First-principles data

Calculations on Ga2Ca2Se2S3 [P-3m1] with the study of doping limits (r²SCAN+rVV10, against HSE06's band edges) yield an n-type doping limit below the conduction band minimum of -0.73 eV and an E_pin(p-type) − E_VBM of 0.30 eV.